[r²SCAN] Ta2SnB (space group P6_3/mmc, no. 194): Fermi-level density of states = 0.48 per eV per atom
[r²SCAN] NbW8 (space group I4/mmm, no. 139): modulus of rigidity (G) = 147 GPa, elastic modulus = 379 GPa, Poisson coefficient = 0.29, ρ = 17.9 g cm⁻³, inverse volume compressibility = 302 GPa, universal anisotropic index = 0.06
[HSE06] MnFeCo4Ga2 (space group P4/mmm, no. 123) (remark: doubtful: it includes the strain energy of another functional's geometry): formation energy from the elements = -0.21 eV per atom
[HSE06] KZn2(BO3)Cl2 (space group R32, no. 155), V_Zn (remark: further charges may be stable): (2−/0) level relative to the valence band maximum = 2.20 eV, (2−/0) level's depth below the conduction band minimum = 3.39 eV
[r2SCAN with HSE06 band edges] chalcopyrite CuAlSe2 (space group I-42d, no. 122), Cr_Cu: zero-phonon line for electron capture in charge state +1 = 1.39 eV, lattice relaxation energy for electron capture by the +1 charge state = 0.17 eV, average phonon energy ⟨ħω⟩ for electron trapping at a defect of charge +1 = 29 meV, lower limit on the Huang–Rhys factor for electron capture by a center of charge +1 = 5.9, classical barrier for electron capture by multiphonon emission at a center of charge +1 = 2.12 eV, emission maximum assuming radiative electron capture by a center of charge +1 = 1.21 eV
[r²SCAN] TaNbVW (space group Pmmm, no. 47): DOS(E_F) (with SOC) = 0.76 per eV per atom, E_coh (SOC) = 6.56 eV per atom
[r2SCAN+rVV10] In6GaAlP8 (space group R3m): computed band-gap energy = 1.00 eV
[r²SCAN] CoC6N6H3 (space group P-31m, no. 162) (remark: doubtful): electron effective mass m* = 2.45 m_0
[HSE06] Hf2ZrO3 (space group P-62m, no. 189): computed band-gap energy = 0.26 eV
[r²SCAN] PdAl2O4 (space group P2_1/c, no. 14): atomic volume = 9.8 Å³/atom
[r²SCAN] Ba2Au7As (space group P-4m2, no. 115): unscreened Drude plasma energy = 2.71 eV, smallest principal value of unscreened ħω_p = 2.09 eV, plasmonic quality factor −ε_1/ε_2 at 633 nm = 0.16, percentage of solar radiation absorbed by an opaque slab = 44 %, luminous transmittance of a 10 nm thick film = 27 %, width of the energy range where the principal components of Re ε differ in sign = 0.00 eV
[r²SCAN] Cu5Au4 (space group P-1): real part of the dielectric function at 633 nm = -9.2, imaginary dielectric function ε_2(633 nm) = 8.6
[SCAN] rock-salt TiN (space group Fm-3m): longitudinal wave velocity v_l = 10.3 km/s, shear wave velocity = 6.12 km/s, Debye temperature (Θ_D) = 952 K [measured: longitudinal speed of sound 9.4 km/s (Brillouin scattering), transverse speed of sound 5.72 km/s (Brillouin scattering), Debye temperature 636 K (B1, calorimetric, computed per mole of metal atoms, not per mole of all atoms, low-temperature specific heat)]
[HLE17] C20Br14N4 (space group P-1, no. 2), P = 3 GPa: computed smallest direct gap = 1.397 eV
[r²SCAN] Sr3Ge4Si2 (space group C2/m): real part of the dielectric function at 633 nm = -1.2, imaginary dielectric function ε_2(633 nm) = 10
[r²SCAN] Sr5Zn6 (space group Cmmm, no. 65): real part of the dielectric function at 633 nm = -9.7, imaginary dielectric function ε_2(633 nm) = 8.6